Calculated properties

We ran MACE-MPA-0+D3(BJ) (machine-learned potential) on SnGeBi4Te8 (Cm) and found that its volume of the conventional unit cell (28 atoms) is 912.9 Å³ and its volume per atom is 32.60 Å³.
When CsCl5 (C2/m) is calculated with r2SCAN+rVV10, the volume of the conventional unit cell is 359.8 Å³ and the number of formula units Z is 2.
We ran r2SCAN+U on CoPa2O6 (I4/mmm) and found that its volume of the conventional unit cell is 220.7 Å³ and its number of atoms in the cell is 18.
When K2MoOCl5 (potassium pentachlorooxomolybdate(V)) (I4mm) is calculated with r²SCAN, the volume of the conventional unit cell is 461.4 Å³, the number of formula units Z is 2 and the volume per atom is 25.63 Å³.
When FrKI2 (R-3m) is calculated with r²SCAN, the volume of the conventional unit cell (hexagonal axes, Z = 3) is 635.2 Å³.
When Li2Mg2InGaO6 (C2) is calculated with HSE, the volume of the conventional unit cell is 227.9 Å³, the number of atoms in the cell is 24 and the volume per atom is 9.495 Å³.
When 1T-silicon ditelluride (P-3m1) is calculated with r2SCAN+rVV10, the volume of the conventional unit cell (3 atoms) is 83.73 Å³.
We ran r²SCAN on CuO (P42/mmc) and found that its volume of the conventional unit cell (Z = 2) is 43.15 Å³.
We ran r²SCAN on Rb2Co3O2(SO4)2 (C2/m) and found that its volume of the conventional unit cell (34 atoms) is 722.2 Å³.
We ran r²SCAN on La3Zn2Al9 (Immm) and found that its volume of the conventional unit cell (Z = 2) is 579.6 Å³.
We ran optB88-vdW on TiSnAs2S2 (Imm2) and found that its volume of the conventional unit cell is 254.3 Å³ and its number of atoms in the cell is 12.
When In2S3 (C2/c) is calculated with PET-OMat-S+D3(BJ) (machine-learned potential), the volume of the conventional unit cell (20 atoms) is 453.0 Å³.
When LiGaCl4 (lithium tetrachlorogallate) (I-4) is calculated with r²SCAN, the volume of the conventional unit cell is 323.9 Å³ and the number of formula units Z is 2.
When Sc2MnCuPb4 (Amm2) is calculated with SevenNet-l3i5 (machine-learned potential), the volume of the conventional unit cell (Z = 2) is 360.1 Å³.
When Mn5As4 (Cmc21) is calculated with r²SCAN, the volume of the conventional unit cell (Z = 4) is 622.1 Å³.
When PbTi2O5 (Pmmn) is calculated with r²SCAN, the volume of the conventional unit cell is 220.0 Å³, the number of formula units Z is 2 and the volume per atom is 13.75 Å³.